Simulation summary

When Ca5Mg2 [R-3m] is calculated with r2SCAN meta-GGA, the resistivity times mean free path along worst axis is 21.8 ×10⁻¹⁶ Ω m².
When Ca2LaIr [Pnma] is calculated with HSE12s, the density of states within about 0.4 eV of the Fermi level is 0.661 states/eV per atom.
When MgRu5Ga6 [Immm] is calculated with r2SCAN meta-GGA, the net moment is 0.00 μB/atom.
We ran r2SCAN meta-GGA on ErCu4Ag [F-43m] and found that its field gradient Vzz (Er) is 0.00 ×10²¹ V/m², its field gradient Vzz (Cu) is -4.01 ×10²¹ V/m², its field gradient's asymmetry (Cu) is 0.00, its quadrupole coupling size (Cu) is 21.3 MHz, its highest NQR line (Cu) is 10.7 MHz and its field gradient Vzz (Ag) is 0.00 ×10²¹ V/m².
When GaRuO4 [P2_1/c] is calculated with r2SCAN with spin–orbit coupling, the magnetic anisotropy constant is 0.60 MJ/m³.
We ran r2SCAN+rVV10 on YbBr2 [Pbcn] and found that its elastic constant (C11) is 36.7 GPa, its elastic constant (C12) is 26.2 GPa, its elastic constant (C13) is 22.5 GPa, its elastic constant (C22) is 45.4 GPa, its elastic constant (C23) is 22.9 GPa and its elastic constant (C33) is 46.2 GPa.
When C7H9Br4NTi [Aea2] is calculated with HSE06 hybrid DFT, the calculated least direct gap is 3.31 eV and the calculated band gap with spin-orbit coupling is 3.26 eV.
When Lu3Ag2Al [P-3m1] is calculated with HSE06 hybrid DFT, the density of states within about 0.2 eV of the Fermi level is 0.530 states/eV per atom.
When BiScTe3 [R3m] is calculated with r2SCAN with spin–orbit coupling (remark: The undoped crystal's own electrons and holes change the coefficient by 10 μV/K or more up to 10¹⁹ per cm³ at 300 K, up to 10¹⁹ at 600 K and up to 10²⁰ at 900 K, and the second set's often at heavier doping and lower temperature too. Those values hang on the gap, and on giving electrons and holes the same relaxation time. r2SCAN usually makes a gap too narrow. HSE06 gives these bands a gap of 0.02 eV), the undoped conductivity over relaxation time (300 K) is 0.67 ×10¹⁸ per Ω m s, the undoped conductivity over relaxation time (600 K) is 1.7 ×10¹⁸ per Ω m s and the undoped conductivity over relaxation time (900 K) is 3.4 ×10¹⁸ per Ω m s.
We ran r2SCAN meta-GGA on RuO(PO4) [C2/c] and found that its density is 4.17 g/cm³, its energy above competing phases is -25 meV/atom and its cohesive energy is 5.08 eV/atom.
We ran r2SCAN meta-GGA on HfPd3Ga2 [P-3m1] and found that its energy of formation is -0.67 eV/atom.
When Bi2ScS4Br [C2/m] is calculated with r2SCAN shifted to the HSE06 gap with spin–orbit coupling, the refractive index at long wavelengths is 3.04, the electronic permittivity is 9.25, the refractive index at 589 nm is 3.61, the birefringence at long wavelengths is 0.246, the birefringence at 589 nm is 0.390 and the onset of direct absorption at 1 per μm is 2.14 eV.
We ran r2SCAN meta-GGA on LaZnAl [Imm2] and found that its elastic constant (C44) is 43.6 GPa, its elastic constant (C55) is 54.7 GPa and its elastic constant (C66) is 50.2 GPa.
We ran r2SCAN with spin–orbit coupling on hole transport in SrZrGe2O7 [C2] and found that its Seebeck coefficient at 900 K (doping 1e+18 per cm³) is 828 μV/K, its Seebeck coefficient at 900 K (doping 1e+19 per cm³) is 630 μV/K, its Seebeck coefficient at 900 K (doping 1e+20 per cm³) is 432 μV/K and its Seebeck coefficient at 900 K (doping 1e+21 per cm³) is 236 μV/K.
When Y3Mg3IrPt2 [P-62m] is calculated with r2SCAN meta-GGA, the unscreened plasma energy of free electrons is 3.11 eV, the least unscreened plasma energy over polarisations is 2.52 eV, the lowest plasmon is 11.75 eV, the plasmonic quality −ε1/ε2 at 633 nm is 0.44, the sunlight absorbed by an opaque piece is 40 % and the daylight through a 10 nm film is 32 %.
When Ca2Pd6As [R-3m] is calculated with r2SCAN meta-GGA, the electrons per atom (filled shells, Pd 4d) is 9.4, the band centre from the Fermi level (filled shells, Pd 4d) is -2.93 eV, the electrons per atom (filled shells, As 4s) is 1.6, the band centre from the Fermi level (filled shells, As 4s) is -12.44 eV, the electrons per atom (filled shells, As 4p) is 3.7 and the band centre from the Fermi level (filled shells, As 4p) is -4.69 eV.
We ran HSEsol on half-Heusler ZrNiSn and found that its energy of formation is -0.85 eV/atom.
We ran r2SCAN meta-GGA on Hf4Ru5Al [P4/mmm] and found that its resistivity times mean free path along worst axis is 34.0 ×10⁻¹⁶ Ω m².
When KYC8O8 [P4/mcc] is calculated with r2SCAN with spin–orbit coupling, the valence spin splitting is 0.00 meV, the valence spin splitting coefficient α is 0.00 eV Å, the conduction spin splitting is 0.00 meV and the conduction spin splitting coefficient α is 0.00 eV Å.
When Zr_{La} in Ca2LaNbO6 [R3] is calculated with DD-RSH-CAM (remark: further charges may be stable), the transition level above valence band (+1/0) is 5.19 eV and the transition level below conduction band (+1/0) is 1.50 eV.
We ran r2SCAN+rVV10 on RbYCdCl6 [P-31c] and found that its mean electron mass is 1.10 m_e.
We ran r2SCAN and r2SCAN+rVV10 on cubic Rb2SnBr6 (remark: has imaginary modes) and found that its electronic permittivity is 3.36, its ionic permittivity is 3.48, its refractive index is 1.83, its birefringence is 0.000, its reflectance below the gap is 0.086 and its electronic polarisability is 31.2 Å³ per formula unit.
We ran r2SCAN+D3(BJ)-ATM on Ba [Im-3m] (+1.5% biaxial strain in the (001) plane) and found that its density of states within about 0.2 eV of the Fermi level is 1.255 states/eV per atom, its mean Fermi velocity is 3.919 10⁵ m/s, its Drude plasma energy (mean over directions) is 2.929 eV, its Drude plasma energy (in the basal plane) is 2.949 eV, its Drude plasma energy (along c) is 2.888 eV and its resistivity times mean free path, ρλ (mean over directions) is 25.06 10⁻¹⁶ Ω m².
We ran vdW-DF-cx on ZrP2O6F2 [P-3m1] (remark: doubtful) and found that its hole mass (harmonic mean over directions) is 2.041 m_e.
When O vacancy in Ti3GeO8 [C222] (site 4h at 0 0.3 0.5, in the growth that favours it most) is calculated with r2SCAN with HSE06 band edges (remark: further charges may be stable), the formation energy with Fermi level in mid gap is -0.92 eV.
We ran r2SCAN+rVV10 on a (11-1) slab of ordered Cd0.5Zn0.5Te0.75Se0.25 [C2] and found that its surface semilocal electron affinity is 4.08 eV and its surface semilocal ionisation energy is 5.48 eV.
When CaMo2B6 [Immm] is calculated with r2SCAN meta-GGA, the mean Bader charge (Ca) is 1.37 e, the mean Bader charge (Mo) is 0.91 e and the mean Bader charge (B) is -0.53 e.
We ran r2SCAN+rVV10 shifted to the HSE06 gap on C25H34O3 [P1] and found that its onset of direct absorption at 1 per μm is 4.57 eV, its calculated onset above band gap is 0.46 eV, its onset of direct absorption at 10 per μm is 5.08 eV, its direct absorption at 589 nm is 0.00 per μm and its efficiency of an ideal solar cell 0.5 μm thick by direct absorption is 0.0 %.
When TbPd2Ga [Pnma] is calculated with r2SCAN meta-GGA, the colour CIELAB (L*) is 77, the colour CIELAB (a*) is 3, the colour CIELAB (b*) is 2 and the colour CIELAB (C*) is 3.
We ran r2SCAN meta-GGA on YCuSe2 [P2_1/c] and found that its energy of formation is -1.42 eV/atom.
We ran r2SCAN+rVV10 on SnPb3Cl4I4 [P1] and found that its mean distance from Sn to its 7 nearest neighbours is 3.163 Å.
We ran r2SCAN meta-GGA on TaRu2P [Cmcm] and found that its states at Fermi level with spin-orbit coupling is 0.37 per eV per atom and its cohesive energy with spin-orbit coupling is 6.39 eV/atom.